DFT results

r2SCAN+rVV10, harmonic run on B6Sb [R-3m, #166] finished: lowest zone-center optical phonon frequency from r2SCAN (imaginary modes shown as negative) = 173 cm⁻¹, r2SCAN wavenumber of the highest optical mode at Γ excluding the non-analytical term = 982 cm⁻¹, softest cell-doubling zone-boundary phonon in r2SCAN (imaginary frequencies given as negative) = 94 cm⁻¹, frequency of the leading phonon instability in r²SCAN (negative, 0 if no mode is unstable) = 0 cm⁻¹, highest frequency in the r²SCAN phonon dispersion = 1000 cm⁻¹, avg. phonon freq. (DFT, r2SCAN) = 609 cm⁻¹